When VNi6Zn (space group P4/mmm) is calculated with r2SCAN, the ratio of absorption cross-section to particle volume for a small sphere suspended in water at wavelengths of 400 to 700 nm is 10 μm²/μm³ and the ratio of absorption cross-section to particle volume for a small sphere suspended in water at wavelengths of 700 to 1350 nm is 2.1 μm²/μm³. When CaLaMg2Au4 (space group R-3m) is calculated with r2SCAN, the ratio of absorption cross-section to particle volume for a small sphere suspended in water at wavelengths of 400 to 700 nm is 30 μm²/μm³ and the ratio of absorption cross-section to particle volume for a small sphere suspended in water at wavelengths of 700 to 1350 nm is 5.3 μm²/μm³. We ran r2SCAN on Mo$_2$Ni$_5$Pt$_2$ intermetallic (space group C2/m, No. 12) and found that its ratio of absorption cross-section to particle volume for a small sphere suspended in water at wavelengths of 400 to 700 nm is 7.8 μm²/μm³ and its ratio of absorption cross-section to particle volume for a small sphere suspended in water at wavelengths of 700 to 1350 nm is 2.7 μm²/μm³. We ran r2SCAN on Rh2AuBe3 (space group P4/mmm) and found that its ratio of absorption cross-section to particle volume for a small sphere suspended in water at wavelengths of 400 to 700 nm is 17 μm²/μm³ and its ratio of absorption cross-section to particle volume for a small sphere suspended in water at wavelengths of 700 to 1350 nm is 5.8 μm²/μm³. We ran r2SCAN on MnPt$_3$ intermetallic (space group I4/mmm, No. 139) and found that its ratio of absorption cross-section to particle volume for a small sphere suspended in water at wavelengths of 400 to 700 nm is 11 μm²/μm³ and its ratio of absorption cross-section to particle volume for a small sphere suspended in water at wavelengths of 700 to 1350 nm is 3.6 μm²/μm³. We ran r2SCAN on FeNiGaAl (space group Pmmm) and found that its ratio of absorption cross-section to particle volume for a small sphere suspended in water at wavelengths of 400 to 700 nm is 18 μm²/μm³ and its ratio of absorption cross-section to particle volume for a small sphere suspended in water at wavelengths of 700 to 1350 nm is 4.1 μm²/μm³. When LaZnSn intermetallic (space group P$\bar{6}$m2, No. 187) is calculated with r2SCAN, the ratio of absorption cross-section to particle volume for a small sphere suspended in water at wavelengths of 400 to 700 nm is 14 μm²/μm³ and the ratio of absorption cross-section to particle volume for a small sphere suspended in water at wavelengths of 700 to 1350 nm is 4.2 μm²/μm³. We ran r2SCAN on the lanthanum rhodium nitride LaRhN$_3$ (space group Cmmm, No. 65) and found that its ratio of absorption cross-section to particle volume for a small sphere suspended in water at wavelengths of 400 to 700 nm is 17 μm²/μm³ and its ratio of absorption cross-section to particle volume for a small sphere suspended in water at wavelengths of 700 to 1350 nm is 7.4 μm²/μm³. When V$_3$CrMn$_2$ intermetallic (space group P4/mmm, No. 123) is calculated with r2SCAN, the ratio of absorption cross-section to particle volume for a small sphere suspended in water at wavelengths of 400 to 700 nm is 8.2 μm²/μm³ and the ratio of absorption cross-section to particle volume for a small sphere suspended in water at wavelengths of 700 to 1350 nm is 5.6 μm²/μm³. We ran r2SCAN on Zn5Al2 (space group P4/mbm) and found that its ratio of absorption cross-section to particle volume for a small sphere suspended in water at wavelengths of 400 to 700 nm is 5.0 μm²/μm³ and its ratio of absorption cross-section to particle volume for a small sphere suspended in water at wavelengths of 700 to 1350 nm is 1.4 μm²/μm³. We ran r2SCAN on BaRhIn intermetallic (space group P2$_1$3, No. 198) and found that its ratio of absorption cross-section to particle volume for a small sphere suspended in water at wavelengths of 400 to 700 nm is 24 μm²/μm³ and its ratio of absorption cross-section to particle volume for a small sphere suspended in water at wavelengths of 700 to 1350 nm is 6.7 μm²/μm³. When the lanthanum manganese copper carbide LaMnCuC (space group P4/nmm, No. 129) is calculated with r2SCAN, the ratio of absorption cross-section to particle volume for a small sphere suspended in water at wavelengths of 400 to 700 nm is 16 μm²/μm³ and the ratio of absorption cross-section to particle volume for a small sphere suspended in water at wavelengths of 700 to 1350 nm is 4.4 μm²/μm³. We ran r2SCAN on BaAu$_2$Zn$_2$In intermetallic (space group P$\bar{3}$m1, No. 164) and found that its ratio of absorption cross-section to particle volume for a small sphere suspended in water at wavelengths of 400 to 700 nm is 14 μm²/μm³ and its ratio of absorption cross-section to particle volume for a small sphere suspended in water at wavelengths of 700 to 1350 nm is 3.3 μm²/μm³. We ran r2SCAN on Cu$_4$AuAl intermetallic (space group C2/m, No. 12) and found that its ratio of absorption cross-section to particle volume for a small sphere suspended in water at wavelengths of 400 to 700 nm is 27 μm²/μm³ and its ratio of absorption cross-section to particle volume for a small sphere suspended in water at wavelengths of 700 to 1350 nm is 1.2 μm²/μm³. When La$_4$Ni$_3$Pt intermetallic (space group Pmm2, No. 25) is calculated with r2SCAN, the ratio of absorption cross-section to particle volume for a small sphere suspended in water at wavelengths of 400 to 700 nm is 17 μm²/μm³ and the ratio of absorption cross-section to particle volume for a small sphere suspended in water at wavelengths of 700 to 1350 nm is 5.8 μm²/μm³. We ran r2SCAN on CaPd$_2$Zn$_9$ intermetallic (space group P6/mmm, No. 191) and found that its ratio of absorption cross-section to particle volume for a small sphere suspended in water at wavelengths of 400 to 700 nm is 16 μm²/μm³ and its ratio of absorption cross-section to particle volume for a small sphere suspended in water at wavelengths of 700 to 1350 nm is 2.9 μm²/μm³. When ScPdGa$_2$ intermetallic (space group Cmcm, No. 63) is calculated with r2SCAN, the ratio of absorption cross-section to particle volume for a small sphere suspended in water at wavelengths of 400 to 700 nm is 16 μm²/μm³ and the ratio of absorption cross-section to particle volume for a small sphere suspended in water at wavelengths of 700 to 1350 nm is 5.6 μm²/μm³. When Ta$_4$NbMo intermetallic (space group C2/m, No. 12) is calculated with r2SCAN, the ratio of absorption cross-section to particle volume for a small sphere suspended in water at wavelengths of 400 to 700 nm is 13 μm²/μm³ and the ratio of absorption cross-section to particle volume for a small sphere suspended in water at wavelengths of 700 to 1350 nm is 5.2 μm²/μm³. When Sc5MoRu6 (space group Immm) is calculated with r2SCAN, the ratio of absorption cross-section to particle volume for a small sphere suspended in water at wavelengths of 400 to 700 nm is 11 μm²/μm³ and the ratio of absorption cross-section to particle volume for a small sphere suspended in water at wavelengths of 700 to 1350 nm is 5.5 μm²/μm³. We ran r2SCAN on Hf$_2$MnCo intermetallic (space group Fm$\bar{3}$m, No. 225) and found that its ratio of absorption cross-section to particle volume for a small sphere suspended in water at wavelengths of 400 to 700 nm is 11 μm²/μm³ and its ratio of absorption cross-section to particle volume for a small sphere suspended in water at wavelengths of 700 to 1350 nm is 4.8 μm²/μm³. When Hf$_3$Pd$_{12}$Cu intermetallic (space group P4/mmm, No. 123) is calculated with r2SCAN, the ratio of absorption cross-section to particle volume for a small sphere suspended in water at wavelengths of 400 to 700 nm is 8.6 μm²/μm³ and the ratio of absorption cross-section to particle volume for a small sphere suspended in water at wavelengths of 700 to 1350 nm is 4.0 μm²/μm³. When Sc$_6$SbP$_2$Se$_3$ (space group C2/m, No. 12) is calculated with r2SCAN, the ratio of absorption cross-section to particle volume for a small sphere suspended in water at wavelengths of 400 to 700 nm is 14 μm²/μm³ and the ratio of absorption cross-section to particle volume for a small sphere suspended in water at wavelengths of 700 to 1350 nm is 13 μm²/μm³. We ran r2SCAN on HfPdPt$_2$ intermetallic (space group P4/mmm, No. 123) and found that its ratio of absorption cross-section to particle volume for a small sphere suspended in water at wavelengths of 400 to 700 nm is 6.3 μm²/μm³ and its ratio of absorption cross-section to particle volume for a small sphere suspended in water at wavelengths of 700 to 1350 nm is 1.1 μm²/μm³. We ran r2SCAN on V$_2$MoRu intermetallic (space group Fm$\bar{3}$m, No. 225) and found that its ratio of absorption cross-section to particle volume for a small sphere suspended in water at wavelengths of 400 to 700 nm is 7.4 μm²/μm³ and its ratio of absorption cross-section to particle volume for a small sphere suspended in water at wavelengths of 700 to 1350 nm is 3.1 μm²/μm³. We ran r2SCAN on LaAl$_{11}$ intermetallic (space group I4$_1$/amd, No. 141) and found that its ratio of absorption cross-section to particle volume for a small sphere suspended in water at wavelengths of 400 to 700 nm is 5.6 μm²/μm³ and its ratio of absorption cross-section to particle volume for a small sphere suspended in water at wavelengths of 700 to 1350 nm is 1.2 μm²/μm³. When Ti$_3$PO (space group Cmcm, No. 63) is calculated with r2SCAN, the ratio of absorption cross-section to particle volume for a small sphere suspended in water at wavelengths of 400 to 700 nm is 16 μm²/μm³ and the ratio of absorption cross-section to particle volume for a small sphere suspended in water at wavelengths of 700 to 1350 nm is 4.7 μm²/μm³. We ran r2SCAN on the barium indium oxide Ba$_2$InO$_4$ (space group I4/mmm, No. 139) and found that its ratio of absorption cross-section to particle volume for a small sphere suspended in water at wavelengths of 400 to 700 nm is 11 μm²/μm³ and its ratio of absorption cross-section to particle volume for a small sphere suspended in water at wavelengths of 700 to 1350 nm is 18 μm²/μm³. We ran r2SCAN on Ti2Co3Pt3 (space group Pmmm) and found that its ratio of absorption cross-section to particle volume for a small sphere suspended in water at wavelengths of 400 to 700 nm is 7.0 μm²/μm³ and its ratio of absorption cross-section to particle volume for a small sphere suspended in water at wavelengths of 700 to 1350 nm is 1.6 μm²/μm³. We ran r2SCAN on SrMg11Pd (space group C2/m) and found that its ratio of absorption cross-section to particle volume for a small sphere suspended in water at wavelengths of 400 to 700 nm is 14 μm²/μm³ and its ratio of absorption cross-section to particle volume for a small sphere suspended in water at wavelengths of 700 to 1350 nm is 2.7 μm²/μm³. When Pt2S3 (space group R-3m) is calculated with r2SCAN+rVV10, the ratio of absorption cross-section to particle volume for a small sphere suspended in water at wavelengths of 400 to 700 nm is 13 μm²/μm³ and the ratio of absorption cross-section to particle volume for a small sphere suspended in water at wavelengths of 700 to 1350 nm is 4.6 μm²/μm³. When RbKAl2Sn2 (space group P4mm) is calculated with r2SCAN, the ratio of absorption cross-section to particle volume for a small sphere suspended in water at wavelengths of 400 to 700 nm is 10 μm²/μm³ and the ratio of absorption cross-section to particle volume for a small sphere suspended in water at wavelengths of 700 to 1350 nm is 3.7 μm²/μm³. When half-Heusler ZrNiBi is calculated with r2SCAN, the ratio of absorption cross-section to particle volume for a small sphere suspended in water at wavelengths of 400 to 700 nm is 8.0 μm²/μm³ and the ratio of absorption cross-section to particle volume for a small sphere suspended in water at wavelengths of 700 to 1350 nm is 7.0 μm²/μm³.